Computed values

monoclinic SnO(SO4) (space group C2/c) / r2SCAN+rVV10, calibrated / ¹¹⁹Sn Mössbauer isomer shift: 0.19 mm/s